Computed values

| Formula | Symmetry | Functional | Formation energy [eV/atom] |
|---|---|---|---|
| Cu2ZnSiSSe3 | P1 | GGA-PBEsol | -0.4 |
| monoclinic CsKGeSeS$_2$ | C2/m | r²SCAN+rVV10 | -1.1 |
| orthorhombic Ti$_2$BiN | Pmmn | r2SCAN meta-GGA | -1.1 |
| monoclinic HgCd$_2$Se$_3$ | Cc | r²SCAN+rVV10 | -0.6 |